Within r2SCAN+rVV10, SbSiTe3 (space group R-3) (at 600 K) is found to have a cubic forces at classical thermal displacements percent of harmonic of 26, a four phonon percent of heat carrying phonons scattering of 12 and a tunnelling percent of conductivity of 14.

Within HSE06 hybrid DFT, KUSi2O7 (space group P4/mbm) is found to have a theoretical least direct gap of 4.01 eV.

The (201) face of tetragonal TiV4MnRu2 (space group P4/mmm) was studied in r2SCAN meta-GGA, where its surface energy equals 2.9 J/m².

Within r2SCAN meta-GGA, Na3HfV2Se6 (space group C2/m) is found to have a field gradient Vzz (Hf) of 6.76 ×10²¹ V/m², a field gradient's asymmetry (Hf) of 0.04, a quadrupole coupling size (Hf) of 551 MHz, a highest NQR line (Hf) of 118 MHz, a field gradient Vzz (V) of -4.55 ×10²¹ V/m² and a field gradient's asymmetry (V) of 0.63.